Simulation summary

Formula; Symmetry; Case; Method; Remark; Result
monoclinic ZnNaCsO₂; C2/c; -; SevenNet-0 (machine-learned potential); -; volume 17.4 Å³ per atom
La2YCu2; P4/mbm; -; r2SCAN; metallic, and in good metals electrons carry most of the heat; "bulk over shear modulus 4.86; longitudinal sound speed 3.19 km/s; transverse sound speed 1.28 km/s; mean sound speed 1.45 km/s; Debye temperature 146 K; minimum lattice thermal conductivity 0.36 W/(m K)"
P63/mmc Tb(10-10) on Pbca HfO2(010); -; -; r2SCAN+rVV10; this method failed a lab check: work of separation; work of separation 2.37 J/m²
NH4CN7; P21; -; r2SCAN+rVV10; -; "energy above hull 311 meV/atom; cohesive energy 4.14 eV/atom; density 1.72 g/cm³"
SrSc2O4; Pnma; -; r2SCAN; -; "field gradient Vzz (Sr) -5.13 ×10²¹ V/m²; field gradient's asymmetry (Sr) 0.75; quadrupole coupling size (Sr) 37.9 MHz; highest NQR line (Sr) 6.01 MHz"
tetragonal CoPbS₂; P4/nmm; -; PBEsol; -; net moment 0.04 μB per atom
cubic GaLuO₃; Pm-3m; -; BEEF-vdW; -; energy of formation -2.34 eV per atom
trigonal Rh₂PdTe₆; P-31m; -; HSE06; -; calculated band gap with spin-orbit coupling 0.00 eV
triclinic AuPS₄; P-1; -; r2SCAN + SOC; The undoped crystal's own electrons and holes change the coefficient by 10 μV/K or more up to 10¹⁸ per cm³ at 900 K, and the second set's often at heavier doping and lower temperature too. Those values hang on the gap, and on giving electrons and holes the same relaxation time. r2SCAN usually makes a gap too narrow. HSE06 gives these bands a gap of 1.90 eV; "undoped Seebeck coefficient (best conducting, 600 K) -402 μV/K; undoped Seebeck coefficient (best conducting, 900 K) -209 μV/K; undoped Seebeck coefficient (second, 600 K) -139 μV/K; undoped Seebeck coefficient (second, 900 K) -54 μV/K; undoped Seebeck coefficient (third, 600 K) 746 μV/K; undoped Seebeck coefficient (third, 900 K) 535 μV/K"
monoclinic N₂H₈ZnF₄; P2₁/c; -; HSE06; -; calculated band gap 6.73 eV
SnO(001) (P4/nmm) on a Sr₂Ge(001) (Pnma) substrate; -; -; r2SCAN+rVV10; -; "work of separation 0.50 J/m²; shortest distance across 3.34 Å; interface dipole 1.29 eV"
orthorhombic Al₈Zn₃Ca₃; Immm; -; r2SCAN; -; "reflectance (450 nm) 67 %; reflectance (550 nm) 64 %; reflectance (633 nm) 62 %; reflectance (650 nm) 61 %"
NiAl(110) (Pm-3m) on a SnO₂(100) (P4₂/mnm) substrate; -; -; r2SCAN+rVV10; this method failed a lab check: work of separation; work of separation 2.16 J/m²
orthorhombic Al₁₀Ru₂La; Cmcm; -; r2SCAN; -; "states at the Fermi level per eV per atom of its element (La 5d) 0.33; states at the Fermi level per eV per atom of its element (La 4f) 0.077; states at the Fermi level per eV per atom of its element (Ru 4d) 0.27; states at the Fermi level per eV per atom of its element (Al 3p) 0.14"
ScPd; Cmcm; -; r2SCAN; -; "states at the Fermi level per eV per atom of its element (Sc 3d) 0.82; states at the Fermi level per eV per atom of its element (Pd 4d) 0.11"
MnNi5Zn6; Immm; -; r2SCAN; -; site moments (Mn) 3.67 μB
tetragonal ZnPmSbO; P4/nmm; -; r2SCAN; -; "mean Bader basin volume (Pm) 18.0 Å³; mean Bader basin volume (Zn) 15.6 Å³; mean Bader basin volume (Sb) 34.8 Å³; mean Bader basin volume (O) 13.6 Å³"
TaFe4Pd; F-43m; -; r2SCAN; -; "electrons per atom (filled shells, Ta 5d) 4.1; band centre from the Fermi level (filled shells, Ta 5d) -2.68 eV; electrons per atom (filled shells, Fe 3d) 6.8; band centre from the Fermi level (filled shells, Fe 3d) -2.64 eV; electrons per atom (filled shells, Pd 4d) 9.2; band centre from the Fermi level (filled shells, Pd 4d) -3.57 eV"
monoclinic Cs₃GeTe₃; C2/c; -; r2SCAN+rVV10 shifted to the HSE06 gap; -; "calculated onset above band gap 0.03 eV; onset of direct absorption at 10 per μm 2.20 eV; direct absorption at 589 nm 7.3 per μm; efficiency of an ideal solar cell 0.5 μm thick by direct absorption 23.6 %"
La2FeN2; I4/mmm; -; r2SCAN; -; states at the Fermi level 0.22 per eV per atom
trigonal TlSbO₃; P-31c; -; r2SCAN+rVV10 and r2SCAN; -; mean longitudinal polar phonon 41 meV
CaRuPF; P4/nmm; -; r2SCAN; -; "elastic constant (C11) 193 GPa; elastic constant (C12) 89.3 GPa; elastic constant (C13) 64.0 GPa; elastic constant (C33) 112 GPa; elastic constant (C44) 36.8 GPa; elastic constant (C66) 98.7 GPa"
Ta2Mo2SSe7; Pm; Te substituting for Se (site 4 of 7), 1 in 14; optB88-vdW; -; density of states within about 0.4 eV of the Fermi level 0.547 states/eV per atom
hexagonal CuEr₃GeS₇; P6₃; -; r2SCAN; -; mean longitudinal polar phonon 32 meV
ZrSi2-type LuGe₂; -; -; r2SCAN; -; "mean Bader charge (Lu) 1.58 e; mean Bader charge (Ge) -0.79 e"
orthorhombic ZnSrSi₂; Cmcm; -; r2SCAN; -; "quadrupole coupling size (Zn) 6.30 MHz; highest NQR line (Zn) 1.75 MHz"
hexagonal SnAgLu; P-62m; -; r2SCAN; -; "plasma energy 1.9 eV; root mean square Fermi speed 0.49 ×10⁶ m/s; coupling weighted logarithmic mean phonon energy 9.7 meV; coupling weighted root mean square phonon energy 12 meV; lambda times mean square phonon energy 18 meV²; phonon energy below which half of lambda lies 10 meV"
monoclinic GaIn₂Cu₃Se₆; C2; -; r2SCAN; -; distance to the next valence band 0.00 eV
rhombohedral CsSbF₆; R-3; F monovacancy (V_{F}), in the growth that favours it most; r2SCAN with HSE06 band edges; -; "formation energy with Fermi level at valence band top (charge +1) -3.00 eV; formation energy with Fermi level at valence band top (charge 0) 1.36 eV; formation energy with Fermi level at valence band top (charge -1) 7.18 eV"
Ca3Ti2O7; Cmc21; Mn on Ti's site; r2SCAN, against HSE06's band edges; -; "defect's donor level, below the conduction-band bottom 3.28 eV; defect's acceptor level, above the valence-band top 3.17 eV; defect's deepest level, from the nearer band edge 0.89 eV"
orthorhombic Zn₆La₅Sr; Cmmm; -; r2SCAN; -; "elastic constant (C11) 83.5 GPa; elastic constant (C12) 19.3 GPa; elastic constant (C13) 34.5 GPa; elastic constant (C22) 83.7 GPa; elastic constant (C23) 33.5 GPa; elastic constant (C33) 67.3 GPa"
GaInO₃ II; -; -; r2SCAN; -; "rms displacement along one axis at 298 K (In) 0.067 Å; rms displacement along one axis at 298 K (Ga) 0.060 Å; rms displacement along one axis at 298 K (O) 0.072 Å"